Calculated properties

[HSE] ordered Sn0.25Ge0.125Si0.625 (P3m1): frequency of the lowest Γ-point optical mode (negative values denote imaginary frequencies) = 50.16 cm⁻¹
[r²SCAN] Li2ScGa (Fm-3m): modulus of rigidity = 45 GPa, elastic modulus = 105 GPa
[r²SCAN] intermetallic GdIn (P4/mmm): unscreened plasma frequency = 3.76 eV, rms Fermi velocity ⟨v_F²⟩^(1/2) = 4.85 ×10⁵ m/s, resistivity–mean free path product (ρλ) = 19.4 ×10⁻¹⁶ Ω m², lowest Drude plasma frequency = 2.41 eV, maximum plasma frequency = 4.28 eV, ρλ product along the best axis = 15.3 ×10⁻¹⁶ Ω m²
[r2SCAN+rVV10] C4H8CdO6 (P2_1/c): effective electron mass at 3° to the ab-plane normal = 0.73 m_0, effective mass of electrons at an angle of 3° to the crystallographic a axis = 0.97 m_0, effective electron mass in the b direction = 1.3 m_0
[r²SCAN] intermetallic Sc2RuCu2 (I4/mmm) (remark: metallic, and in good metals electrons carry most of the heat): ratio of bulk modulus to shear modulus = 2.09, longitudinal elastic wave velocity (vl) = 5.49 km/s, shear-wave speed cs = 2.97 km/s, mean acoustic wave velocity = 3.31 km/s, Debye temperature TD = 395 K, minimum phonon thermal conductivity = 1.0 W/(m K)
[HSE] Sc3Rh3Fe2CoCd3 (Imm2) (remark: doubtful: it relaxed to a cell whose proportions differ from the given one's by over 8%): formation energy from the elements = -0.4 eV/atom
[MS1] ordered HfCuSn0.5Si0.5P (P-4m2) (remark: doubtful: it includes the strain energy of another functional's geometry): formation energy from the elements = -0.5 eV/atom
[HSE] PdGeO4 (C2/m), point defect N_O, site 4i at 0.39 0 0.14: acceptor level (0/−) above Ev = 2.10 eV, acceptor level (0/−) below Ec = 1.01 eV